We ran r2SCAN on monoclinic CuYSe$_2$ in P2/m and found that its conduction-band density-of-states effective mass is 0.41 m0, its effective density of states for electrons at T = 300 K is 6.7e+18 per cm³, its energy separation between the two lowest conduction bands is 0.57 eV, its hole eff. mass is 0.70 m0, its hole DOS effective mass is 0.73 m0 and its effective density of states for holes at T = 300 K is 1.6e+19 per cm³.

When trigonal Ga$_2$SeS in P3m1 is calculated with HSE06, the calculated electronic band gap is 1.5 eV.

We ran PBEsol on hexagonal TaC in P$\bar{6}$2m and found that its softest optical mode frequency at q = 0 (negative if unstable) is 97.49 cm^-1.

We ran r2SCAN+rVV10 on Tl2B2Se7 in C2/c and found that its rms displacement u$_{rms}$ of Tl along [100] at T = 298 K is 0.208 Å, its √⟨u_b²⟩ of Tl at 298 K is 0.189 Å, its rms thermal displacement of Tl atoms parallel to c at 298 K is 0.177 Å, its rms displacement u$_{rms}$ of B along [100] at T = 298 K is 0.146 Å, its √⟨u_b²⟩ of B at 298 K is 0.145 Å and its rms thermal displacement of B atoms parallel to c at 298 K is 0.145 Å.

When rhombohedral Pu$_3$CeRb$_3$S$_8$ in R$\bar{3}$m is calculated with r2SCAN+rVV10, the orbital-resolved DOS at E$_F$ for Ce 5d (eV⁻¹ per Ce atom) is 0.006, the orbital-resolved DOS at E$_F$ for Ce 4f (eV⁻¹ per Ce atom) is 5.33, the orbital-resolved DOS at E$_F$ for Pu 6d (eV⁻¹ per Pu atom) is 0.032, the orbital-resolved DOS at E$_F$ for Pu 5f (eV⁻¹ per Pu atom) is 2.49 and the orbital-resolved DOS at E$_F$ for S 3p (eV⁻¹ per S atom) is 0.032.

We ran r2SCAN on trigonal Al$_2$CuNi$_3$Zr$_2$ in P3m1 and found that its orbital-resolved DOS at E$_F$ for Zr 4d (eV⁻¹ per Zr atom) is 0.56, its orbital-resolved DOS at E$_F$ for Ni 3d (eV⁻¹ per Ni atom) is 0.25, its orbital-resolved DOS at E$_F$ for Cu 3d (eV⁻¹ per Cu atom) is 0.065 and its orbital-resolved DOS at E$_F$ for Al 3p (eV⁻¹ per Al atom) is 0.29.

When Sr4BiSbO in Cmcm is calculated with r2SCAN+SOC, the valence-band spin splitting Δ$_v$ is 0.00 meV, the valence-band spin-splitting strength α$_v$ is 0.00 eV Å, the magnitude of the conduction-band spin splitting is 0.00 meV and the SOC-induced spin-splitting parameter α (conduction band) is 0.00 eV Å.

We ran r2SCAN on Y2Au3Ga6 in P-62m and found that its worst-axis ρ$_{0λ}$ is 31.6 ×10⁻¹⁶ Ω m².

When tetragonal PtBa$_3$O$_4$ in I4/mmm is calculated with r2SCAN, the average volume per atom is 18 Å^3/atom.

When P-62m TaN(11-20) on I-42m Cu2CdGeTe4(001) is calculated with r2SCAN+rVV10, the shortest interatomic distance across the interface is 1.92 Å.

We ran r2SCAN+U on orthorhombic VTi$_2$O$_6$ in Pnnm (300 K) and found that its frequency at which the normalised accumulated lattice thermal conductivity reaches 50% is 72 cm^-1 and its frequency at which the normalised accumulated lattice thermal conductivity reaches 90% is 246 cm^-1.

We ran PBEsol on MnGa4 in Im-3m (+4.5% shear strain between [110] and [001]) (remark: not the ground state) and found that its magnetization M is 0.1 Bohr magnetons per atom.

When monoclinic Ni$_2$Mo$_3$ in C2/m is calculated with PBEsol+SOC, the calculated electronic band gap is 0.0 eV.

When monoclinic V$_7$Ba$_8$O$_{22}$ in C2/m is calculated with r2SCAN+U, the mean on-site force constant Φ$_{ii}$ of Ba is 94 N/m, the mean on-site force constant Φ$_{ii}$ of V is 525 N/m and the mean on-site force constant Φ$_{ii}$ of O is 185 N/m.

When zircon-type ZrSiO$_4$ (110) deposited on cubic TaN (100) is calculated with r2SCAN+rVV10 (remark: this method missed its lab check), the out-of-plane optical permittivity ε$_∞$,⊥ of the film is 3.83.

We ran r2SCAN on hexagonal Ni$_6$ZrSi$_4$ in P$\bar{6}$m2 and found that its shear modulus μ is 85.1 GPa, its modulus of elasticity is 224 GPa, its Poisson ratio (ν) is 0.32, its density ρ is 6.97 g cm⁻³, its bulk modulus is 204 GPa and its Ranganathan–Ostoja-Starzewski anisotropy index is 0.11.